Calculated properties

compound & space group & case & method & remark & result & experiment \\
\hline
FeMoO4·H2O & C2/c & - & r2SCAN+U & - & largest atom-resolved magnetic moment 3.40 Bohr magnetons; μ_0M 0.00 T; ferromagnetic stabilization energy relative to the lowest competing magnetic order -6 meV per magnetic atom & - \\
Cl3OPa & No. 136 & - & r2SCAN+rVV10 & - & formation energy -2.64 eV atom⁻¹ & - \\
CGeSi2 & No. 115 & - & DFT (PBEsol) & - & mean density of states in a window of roughly ±0.4 eV centred on E_F 0.191 states/eV per atom; highest Γ-point phonon frequency of the simulation cell 610.1 cm^-1 & - \\
3R-AlCuO2 & - & - & GW (G₀W₀@PBE) & - & theoretical E_g 3.16 eV & - \\
Br2Sn & No. 62 & - & r2SCAN+rVV10 & - & density 5.00 g/cc; energy relative to competing phases 7 meV per atom; cohesive energy of the solid 2.97 eV atom⁻¹ & density = 4.92 g/cm³, cohesive energy = 2.71 eV per atom (heats of formation) \\
F3HK4 & No. 221 & - & DFT (PBEsol) & - & extraordinary minus ordinary refractive index 0.000 & - \\
TaVSi & P4/nmm & - & r2SCAN meta-GGA & - & formation energy -0.63 eV atom⁻¹ & - \\
LuNb2AlC2 & P63/mmc & - & r2SCAN meta-GGA & - & solar absorptance of a flat surface 48 %; plasmonic FOM (−Re ε/Im ε) at 633 nm 0.00; R at 633 nm 53 %; reflectivity difference ΔR between polarisations at λ = 633 nm 3 points; intermediate principal plasma energy normalized to the largest 1 & - \\
C2WZr & No. 187 & - & r2SCAN+rVV10 & - & mean density of states in a window of roughly ±0.2 eV centred on E_F 0.148 states/eV per atom & - \\
BaBrHS & No. 160 & - & r2SCAN+rVV10 & - & atomic volume 29.9 Å3/atom & - \\
AlB2-type HfB2 & P6/mmm & at 7.5 GPa & r2SCAN meta-GGA & without LO-TO splitting & highest phonon wavenumber at q = 0 (without LO–TO splitting) 845 cm^-1 & - \\
NiSc2RuTe2 & I-42d & - & r2SCAN+rVV10 & - & formation energy -0.88 eV atom⁻¹ & - \\
MnBe3 & P4/mmm & - & r2SCAN meta-GGA & - & formation energy -0.11 eV atom⁻¹ & - \\
FIn & No. 129 & - & r2SCAN+rVV10 & - & density 5.99 g/cc; energy relative to competing phases 19 meV per atom; cohesive energy of the solid 3.64 eV atom⁻¹; Fermi-level density of states 0.07 per eV per atom & - \\
Nd2Ge2O7 & C2/m & - & r2SCAN meta-GGA & - & density 5.38 g/cc; energy relative to competing phases 37 meV per atom & Nd2Ge2O7 (phase not stated): density = 6.16 g/cm³ \\
Ba4N2NaTl & No. 166 & - & r2SCAN+rVV10 & - & density 5.00 g/cc; cohesive energy of the solid 3.25 eV atom⁻¹ & - \\